DFT results

CrMoSi3C5 (R3m, no. 160) by PET-OMat-S (machine-learned potential) → frequency of the lowest Γ-point optical mode (negative values denote imaginary frequencies) 80.35 cm^-1
MgZnSSe (R3m, no. 160), at 1 GPa by r²SCAN → frequency of the lowest Γ-point optical mode (negative values denote imaginary frequencies) 41.00 cm^-1, ⟨ε∞⟩ 4.918, orientationally averaged refractive index in the long-wavelength limit 2.218, refractive index difference ne − no -0.041
Ti-Cu-Al compound Ti2CuAl3 (R-3m, no. 166), +2.25% biaxial strain in the (11-20) plane, other dimensions held by r²SCAN → frequency of the lowest Γ-point optical mode (negative values denote imaginary frequencies) 117.1 cm^-1
cadmium magnesium selenide CdMg2Se3 (Immm, no. 71) by SG4 → frequency of the lowest Γ-point optical mode (negative values denote imaginary frequencies) 67.65 cm^-1
wolframite-type scandium tantalate, +1.5% biaxial strain in the (010) plane, other dimensions held by HSE12s → frequency of the lowest Γ-point optical mode (negative values denote imaginary frequencies) 117.6 cm^-1
cobalt aluminum silicide Co2AlSi (Fm-3m, no. 225), -0.8% biaxial strain in the (110) plane by MACE-MPA-0 (machine-learned potential) → frequency of the lowest Γ-point optical mode (negative values denote imaginary frequencies) 235.2 cm^-1
AgTlSe2 (R-3m) by PET-MAD-S 1.6 (machine-learned potential) → frequency of the lowest Γ-point optical mode (negative values denote imaginary frequencies) 47.52 cm^-1
lead hafnium zirconium oxide Pb2HfZrO6 (P1, no. 1), at 6 GPa by HSE → frequency of the lowest Γ-point optical mode (negative values denote imaginary frequencies) 30.65 cm^-1
barium vanadium oxide BaV4O6 (P4/mmm, no. 123) by SevenNet-l3i5 (machine-learned potential) → frequency of the lowest Γ-point optical mode (negative values denote imaginary frequencies) 79.48 cm^-1
Ti2SiCrC4 (P3m1, no. 156) by HSE → frequency of the lowest Γ-point optical mode (negative values denote imaginary frequencies) 98.58 cm^-1
A15 V3Ir, +0.75% shear strain between [001] and [110] by HSE → frequency of the lowest Γ-point optical mode (negative values denote imaginary frequencies) 148.7 cm^-1
Si3As4 (P-43m) by GGA-PBEsol → frequency of the lowest Γ-point optical mode (negative values denote imaginary frequencies) 88.91 cm^-1, κl,avg (300 K) 13.56 W/m-K, Tr(κL)/3 at 300 K with zero isotopic mass variance 13.73 W/m-K
Zr3SeS5 (R3, no. 146) by optB88-vdW → frequency of the lowest Γ-point optical mode (negative values denote imaginary frequencies) 63.48 cm^-1
AgIn2NiBiSb (C2, no. 5) by GGA-PBEsol → frequency of the lowest Γ-point optical mode (negative values denote imaginary frequencies) 26.15 cm^-1
SrCaS2O8 (R-3, no. 148) by SevenNet-0 (machine-learned potential) → frequency of the lowest Γ-point optical mode (negative values denote imaginary frequencies) 44.59 cm^-1
Ni-Zn-Al compound Ni4Zn3Al (I4/mmm, no. 139), at 7.5 GPa by SevenNet-0 (machine-learned potential) → frequency of the lowest Γ-point optical mode (negative values denote imaginary frequencies) 124.3 cm^-1